Calculated properties

compound  space group  case  method  remark  result
Pt9AlSn2  P4/mmm  neutral Sn vacancy, 24-atom cell  GGA-PBEsol  -  density of states within about 0.4 eV of the Fermi energy 0.623 states/eV per atom
iridium palladium boride (IrPdB)  P2_1/m  -  r²SCAN  -  Ir-5d N(EF) per eV per Ir atom 0.44; Pd-4d N(EF) per eV per Pd atom 0.32; B-2p N(EF) per eV per B atom 0.079
Ni8Zn  I4/mmm  -  HISS  doubtful: the cell isn't fully relaxed  cell volume per atom 12.2 Å^3/atom
Ta2W  Cmcm  -  r²SCAN  -  ħω_p 6.63 eV; Fermi velocity vF (rms) 5.96 ×10⁵ m/s; ρλ 7.16 ×10⁻¹⁶ Ω m²; ωp,min 5.72 eV; maximum plasma frequency 7.64 eV; figure of merit ρλ along the optimal transport axis 5.29 ×10⁻¹⁶ Ω m²
uranium zirconium sulfide (U2ZrS5)  Pnma  -  r²SCAN  -  local magnetic moment on U 2.57 μB; local magnetic moment on Zr 0.08 μB
CH5O3P  P2_1/c  -  HSE  -  theoretical Eg 8.12 eV
Ag1 Au2 Gd2 Mg3 Y1  Amm2  -  r²SCAN  -  magnitude of the Gd spin magnetic moment with spin-orbit coupling 7.20 μB
BaCdTe2  C2/c  -  HSE  -  theoretical minimum direct band gap 2.33 eV; volumetric mass density 5.40 g/cc; formation energy ΔEcp relative to the most competing phases 72 meV/atom
CeWO4Cl  Pc  on the r2SCAN+U structure  TASK  -  theoretical Eg 0.28 eV
strontium nickel fluoride (SrNi2F6)  P-31m  (10-10)-oriented surface, top layer SrF2, then Ni, from the bulk band edges  HSE  -  VBM depth below vacuum 6.84 eV
CaAg(010)/Cu2ZnSiS4(010)  -  -  r2SCAN+rVV10  -  closest atomic contact across the interface 2.54 angstrom; dipole-induced potential shift at the interface -0.594 eV
barium strontium magnesium arsenide (BaSr3Mg2As4)  Cm  -  r²SCAN  -  ω_max(Γ) of the simulation cell 275.0 cm⁻¹
AgIn3  R-3m  -  r2SCAN, from the Fermi surface  -  directionally averaged Drude plasma energy 7.85 eV
intermetallic NiIr3  Cmmm  -  r²SCAN  -  DOS at EF with SOC 0.98 per eV per atom; binding energy per atom relative to free atoms (SOC included) 5.90 eV atom⁻¹
SmPt4In  F-43m  -  r²SCAN  -  Sm-5d N(EF) per eV per Sm atom 0.34; Pt-5d N(EF) per eV per Pt atom 0.44; In-5s N(EF) per eV per In atom 0.049; In-5p N(EF) per eV per In atom 0.61
chromium iron ruthenium germanide (CrFeRuGe)  F-43m  -  r²SCAN  -  reflection dip wavelength λ_dip 500 nm; reflectance R(λ_dip) 55 %
LiC5H3O4N2·H2O  P1  -  r2SCAN and r2SCAN+rVV10  signs depend on the cell's orientation  ionic contribution to the electro-optic coefficient r22 0.38 pm/V; ionic contribution to the electro-optic coefficient r13 -0.72 pm/V; ionic contribution to the electro-optic coefficient r31 0.66 pm/V; ionic contribution to the electro-optic coefficient r33 -0.34 pm/V; ionic contribution to the electro-optic coefficient r23 -0.40 pm/V; ionic contribution to the electro-optic coefficient r21 0.39 pm/V
amorphous Bi0.63Al0.24Zn0.13O1.435  -  -  r2SCAN+rVV10  a learned potential made the glass; this method failed its lab check; its conductivities tend to be low  Allen-Feldman thermal conductivity at 100 K 0.281 W/m-K; Allen-Feldman thermal conductivity at 150 K 0.372 W/m-K; Allen-Feldman thermal conductivity at 200 K 0.437 W/m-K; Allen-Feldman thermal conductivity at 250 K 0.482 W/m-K; Allen-Feldman thermal conductivity at 400 K 0.551 W/m-K; Allen-Feldman thermal conductivity at 500 K 0.572 W/m-K
beta-Al2TiO5  -  +2.4% uniaxial strain parallel to [010]  rigid-ion Morse (force field)  doubtful: it relaxed to a cell whose proportions differ from the given one's by over 8%  cell volume per atom 10.4 Å^3/atom
Al1 As1 Ga4 P4  Imm2  (010) plane strained biaxially by -0.8%  GGA-PBEsol  doubtful  one-third of the trace of the high-frequency dielectric tensor 10.53; orientationally averaged refractive index in the long-wavelength limit 3.244
SrY2Si3O10  P-1  P on Si's site, site 2i at 0.38 0.76 0.63, in the growth that favours it most  r2SCAN with HSE06 band edges  further charges may be stable  defect formation energy ΔHD,q (q = +1, EF = EV) -3.39 eV; defect formation energy ΔHD,q (q = -1, EF = EV) 7.08 eV
Sr2PtTeO6  C2/m  electrons  r2SCAN + spin-orbit coupling  -  Seebeck coefficient (1e+18 cm⁻³ doping, 600 K) -758 uV/K; Seebeck coefficient (1e+19 cm⁻³ doping, 600 K) -560 uV/K; Seebeck coefficient (1e+20 cm⁻³ doping, 600 K) -362 uV/K; Seebeck coefficient (1e+21 cm⁻³ doping, 600 K) -169 uV/K
bismuth aluminum oxide (BiAlO3)  R-3  temperature: 300 K  r2SCAN+rVV10  -  phononic part of the thermal conductivity for heat flow along the crystallographic a axis 18 W/m-K; b-axis lattice thermal conductivity 18 W/m-K; κL along c 3.3 W/m-K
alpha-quartz SiO2  -  copper incorporated on the silicon sublattice  the study of a defect (r2SCAN, along one configuration coordinate)  -  FWHM of the defect emission band at 300 K 0.70 eV; defect Huang-Rhys factor S 9.0